Calculated properties

Q: What does r2SCAN and r2SCAN+rVV10 give for In7S10 (R32)?
A: The ordinary refractive index is 2.297 and the refractive index for light polarized along the c axis is 2.392.

Task: estimate the HSE06+BSE result for RbInMo2O8 (P-3m1).
Answer: binding energy of the lowest zero-momentum exciton 2.472 eV, spectral position of the lowest-energy bright exciton 3.977 eV and BSE refractive index at 589 nm 1.806

Q: What does HISS give for CaYC4 (Cmmm)?
A: The lowest zone-centre optic mode frequency (negative when imaginary) is 104.4 cm-1.

Task: estimate the PBEsol+DMFT result for Ba2Re2Rh2As3P (C2) (at 4.5 GPa).
Answer: largest screened d-shell local moment in the paramagnetic phase 0.037 Bohr magnetons, max. d-shell μ_inst 1.144 Bohr magnetons and mass enhancement m*/m 1.021

Task: estimate the PET-OMat-S (machine-learned potential) result for HfPd2In (P4/mmm) ([100] axis strained uniaxially by -1.5%) (remark: without LO-TO splitting).
Answer: ω_max(Γ) 149 cm-1

Task: estimate the vdW-DF2 result for Ba3ThSe7 (Imm2).
Answer: formation energy from the elements -1.7 eV per atom

Q: What does r2SCAN with HSE06 band edges give for La3Ga5SnO14 (P321) (remark: By its imaginary polar vibration the perfect crystal would distort at 0 K, and these numbers are for the undistorted form)?
A: The p-type pinning level above the valence band edge is 1.80 eV and the n-type doping limit below the CBM is 1.32 eV.

Q: What does DFT (r2SCAN) give for Sc2ZrRu3 (P-3m1)?
A: The bare plasma frequency ωpl is 5.58 eV, the Fermi-surface rms average of vF is 6.22 ×10⁵ m/s, the ρ0 × λ is 10.5 ×10⁻¹⁶ Ω m², the ωp,min is 5.50 eV, the max. plasma freq. is 5.73 eV and the product of bulk resistivity and mean free path (ρ0λ) along the optimal axis is 10.5 ×10⁻¹⁶ Ω m².

Q: What does DFT (r2SCAN) give for Pt2CuSn4 (R-3m)?
A: The formation energy from the elements is -0.4 eV per atom.

Q: What does DFT (r2SCAN) give for Sc3Mg7N2 (R-3m)?
A: The D_calc is 2.42 g/cm³, the E_compound − E_competing phases is 9 meV per atom, the cohesive energy Ec is 3.53 eV per atom and the electronic density of states at the Fermi level N(EF) is 0.33 per eV per atom.

Task: estimate the r2SCAN+U result for CrPaTiO6 (P-31c).
Answer: mn* parallel to the (001) plane 3.0 m₀ and electron effective mass along c 3.0 m₀

Task: estimate the DFT (r2SCAN) result for CuZnF6 (P-31c).
Answer: ρλ along the worst axis 64.8 ×10⁻¹⁶ Ω m² and degree of transport spin polarisation 100 %

Task: estimate the DFT (r2SCAN) result for Ga2BP2As (I-4m2).
Answer: D_calc 4.444 g/cm³, average distance from each atom to its closest neighbor 2.228 Å, a 3.654 Å, lattice constant c 16.07 Å and Ga-site bond length averaged over the 4 nearest neighbours 2.349 Å

Task: estimate the r2SCAN+rVV10 result for As2Se2S (R-3m) (remark: has imaginary modes).
Answer: softest phonon mode frequency (negative if unstable) -52 cm-1, ω_max 286 cm-1 and highest Γ-point LO phonon wavenumber 281 cm-1

Q: What does r2SCAN+rVV10 give for phosphenic fluoride (PO2F) (P2_12_12_1)?
A: The mass-specific isochoric heat capacity at 298 K is 0.770 kJ/(kg K).

Q: What does r2SCAN and r2SCAN+rVV10 give for RuBi4I2 (I4/m)?
A: The highest polar LO phonon frequency is 217 cm-1.

Task: estimate the DFT-PBEsol result for Sr2BN2Br (R-3m).
Answer: average volume per atom 21 A^3/atom

Q: What does DFT (r2SCAN) give for WCr4Al (F-43m)?
A: The computed band gap with SOC is 0.00 eV.

Q: What does r2SCAN with HSE06 band edges give for Li on the Sr site (LiSr) in Sr2ScGaS5 (Cmc2_1) (4a site (0, 0.12, 0), most favorable growth conditions for the defect) (remark: further charges may be stable)?
A: The E_form at the VBM (q = +1) is 0.72 eV and the E_form at the VBM (q = -1) is 2.08 eV.

Q: What does hybrid DFT (HSE06) give for La2AsTe (R-3m) ((11-20) in-plane biaxial strain of +0.5%)?
A: The lowest zone-centre optic mode frequency (negative when imaginary) is 96.77 cm-1.

Q: What does PBEsol, at the ground state's structure give for LaYB2O6 (P-1)?
A: The estimated energy separation from the Ce³⁺ 5d state to the conduction band minimum is 0.78 eV.

Q: What does DFT (r2SCAN) give for BaYNaSe3 (Cmcm)?
A: The average volume per atom is 28 A^3/atom.

Q: What does DFT (r2SCAN) give for IrTaO4 (I4_1md) (absolute temperature 300 K)?
A: The 3rd-order/2nd-order force ratio in percent for thermal displacements with classical statistics is 14, the four-phonon percentage of the total scattering rate of heat-carrying phonons is 5 and the Wigner coherence term as a percentage of total κL is 3.

Task: estimate the r2SCAN+D3(BJ) result for TaWSe3S (Pm).
Answer: a 5.802 Å, b-axis lattice constant 3.347 Å, lattice constant c 6.607 Å, D_calc 8.565 g/cm³, average distance from each atom to its closest neighbor 2.489 Å and mean S–neighbor distance (3 nearest neighbors) 2.427 Å

Q: What does r2SCAN+rVV10 give for Ni2Sb2Te5 (P3m1)?
A: The average volume per atom is 25 A^3/atom.

Task: estimate the r2SCAN+rVV10 result for C8H2Cu2O6 (R-3).
Answer: bandgap pressure coefficient αP 63.1 meV/GPa, computed change in band gap per unit volumetric strain -1.28 eV, computed rate of change of the minimum vertical gap with the natural logarithm of volume -1.28 eV, logarithmic volume derivative of the magnetic moment 0.12 and bulk modulus under hydrostatic loading 20.3 GPa

Q: What does BLYP give for SRO (SrRuO3) (Imma) (remark: doubtful: it includes the strain energy of another functional's geometry)?
A: The formation energy from the elements is -2.1 eV per atom.

Q: What does hybrid DFT (HSE06) give for Ba3GeO4 (Pnma)?
A: The computed E_gap is 2.2 eV.

Task: estimate the DFT (r2SCAN) result for the 193Ir Mössbauer spectrum of Ca3IrSi3 (Cmcm).
Answer: Ir Mössbauer isomer shift with respect to iridium metal 0.37 mm/s

Q: What does DFT (r2SCAN) give for PrCuIn (P-62m)?
A: The 450 nm reflectance is 48 %, the 550 nm reflectance is 54 %, the 633 nm reflectance is 52 % and the 650 nm reflectance is 51 %.

Task: estimate the r2SCAN + SOC result for CoTaTe2 (P3m1) (remark: The undoped crystal's own electrons and holes change the coefficient by 10 μV/K or more up to 10¹⁹ per cm³ at 600 K and up to 10²⁰ at 900 K, and the second set's often at heavier doping and lower temperature too. Those values hang on the gap, and on giving electrons and holes the same relaxation time. r2SCAN usually makes a gap too narrow. HSE06 gives these bands a gap of 0.70 eV).
Answer: 300 K intrinsic carrier concentration 2.7e+16 cm^-3, 600 K intrinsic carrier concentration 4.7e+18 cm^-3 and 900 K intrinsic carrier concentration 3.6e+19 cm^-3

Task: estimate the r2SCAN+rVV10 result for In2As (P-3m1).
Answer: interband contribution to ε2 at 3 eV 19 and interband contribution to ε2 at 5 eV 4.5